{"formula": "Ta2NbN5", "sg": "Cmcm", "xc": "r²SCAN", "volume of the unit cell [Å³]": 409.3, "number of atoms in the cell": 32}
{"formula": "LiMo4Co5Ge5", "sg": "I-4", "xc": "r2SCAN+rVV10", "conventional cell volume (Z = 2) [Å³]": 429.0, "volume per atom [Å³]": 14.30}
{"formula": "YTiIrZn", "sg": "F-43m", "xc": "HSE06", "cell volume [Å³]": 287.6, "number of atoms in the cell": 16}
{"formula": "CsThBrCl4", "sg": "Pnma", "xc": "r2SCAN+rVV10", "unit cell volume [Å³]": 1024, "number of atoms in the cell": 28, "volume per atom [Å³]": 36.58}
{"formula": "La3Ru2In2", "sg": "Pnma", "xc": "r²SCAN", "unit cell volume [Å³]": 697.2, "number of atoms in the cell": 28, "volume per atom [Å³]": 24.90}
{"formula": "SnGe3", "sg": "P-6m2", "xc": "GGA-PBE", "unit cell volume (8 atoms) [Å³]": 216.4}
{"formula": "MgHfN2", "sg": "R-3m", "xc": "GGA-PBEsol", "volume of the unit cell (hexagonal axes, 12 atoms) [Å³]": 132.5}
{"formula": "magnesium hafnate", "sg": "R-3", "xc": "HSE06", "cell volume (hexagonal axes, 30 atoms) [Å³]": 344.7}
{"formula": "Eu3Ni4Ga4", "sg": "I-43m", "xc": "GGA-PBE", "cell volume [Å³]": 417.3, "number of atoms in the cell": 22, "volume per atom [Å³]": 18.97}
{"formula": "SmAm4Se5", "sg": "R-3m", "xc": "r2SCAN+rVV10", "conventional cell volume (hexagonal axes, Z = 3) [Å³]": 793.8}
{"formula": "KCrP2Se2S5", "sg": "C2", "xc": "r2SCAN+rVV10", "unit cell volume [Å³]": 525.6, "number of formula units Z": 2}
{"formula": "Ca4Cu4As2BiSb", "sg": "Imm2", "xc": "HSE06", "unit cell volume (Z = 2) [Å³]": 535.7}
{"formula": "Pt2Bi3Sb", "sg": "P2_1", "xc": "r²SCAN", "unit-cell volume [Å³]": 301.8, "number of formula units Z": 2}
{"formula": "BaPt2Ge2", "sg": "C2/m", "xc": "r²SCAN", "conventional cell volume (10 atoms) [Å³]": 231.7}
{"formula": "InAl2", "sg": "I4/mmm", "xc": "r²SCAN", "unit cell volume (6 atoms) [Å³]": 115.7}
{"formula": "SrNbO3", "sg": "P4/mbm", "xc": "LDA", "unit-cell volume [Å³]": 126.0, "number of formula units Z": 2}
{"formula": "TaNbB2", "sg": "P4/mmm", "xc": "optB88-vdW", "volume of the conventional unit cell [Å³]": 49.09, "number of atoms in the cell": 4}
{"formula": "Hf3TiN4", "sg": "Pm-3m", "xc": "GGA-PBE", "unit-cell volume (8 atoms) [Å³]": 89.45}
{"formula": "Cu2NiSiS3Te", "sg": "Cm", "xc": "HISS", "unit cell volume [Å³]": 314.5, "number of atoms in the cell": 16, "volume per atom [Å³]": 19.66}
{"formula": "Sr2SnN", "sg": "Cmcm", "xc": "r2SCAN+rVV10", "unit cell volume [Å³]": 403.2, "number of atoms in the cell": 16, "volume per atom [Å³]": 25.20}
{"formula": "Rb2CoF6", "sg": "Fm-3m", "xc": "r²SCAN", "unit cell volume (36 atoms) [Å³]": 610.8}
{"formula": "ScNbMnFe", "sg": "P4_2/mmc", "xc": "AM05", "volume of the unit cell (8 atoms) [Å³]": 112.7}
{"formula": "BaNb3O8", "sg": "C2/m", "xc": "GGA-PBEsol", "volume of the conventional unit cell [Å³]": 416.2, "number of atoms in the cell": 24}
{"formula": "BaMg3In", "sg": "I4mm", "xc": "r²SCAN", "unit cell volume [Å³]": 309.9, "number of atoms in the cell": 10}
{"formula": "Zr3Po3Cl14", "sg": "P2", "xc": "HSE06+D3", "volume of the conventional unit cell (Z = 1) [Å³]": 570.2, "volume per atom [Å³]": 28.51}
{"formula": "Nb2MoNi", "sg": "Fm-3m", "xc": "r²SCAN", "unit cell volume [Å³]": 250.1, "number of atoms in the cell": 16, "volume per atom [Å³]": 15.63}
{"formula": "MgV2Rh3", "sg": "P4/mmm", "xc": "HSE06", "volume of the unit cell (Z = 1) [Å³]": 83.30, "volume per atom [Å³]": 13.88}
{"formula": "WMo2AlN4", "sg": "Cm", "xc": "PET-OMAD-S (machine-learned potential)", "remark": "doubtful: it relaxed to a cell whose proportions differ from the given one's by over 8%", "cell volume V [Å³]": 187.2, "number of atoms in the cell": 16}
{"formula": "Ta3Nb5Pt2", "sg": "Amm2", "xc": "SCAN+rVV10", "cell volume [Å³]": 339.3, "number of formula units Z": 2}
{"formula": "In4NAs2Bi", "sg": "R3m", "xc": "GGA-PBEsol", "unit cell volume (hexagonal axes) [Å³]": 642.3, "number of atoms in the cell": 24, "volume per atom [Å³]": 26.76}
{"formula": "hcp nickel", "xc": "LDA", "cell volume [Å³]": 20.06, "number of atoms in the cell": 2, "volume per atom [Å³]": 10.03}
{"formula": "Fe3Ni2", "sg": "P-3m1", "xc": "r²SCAN", "cell volume [Å³]": 63.95, "number of atoms in the cell": 5}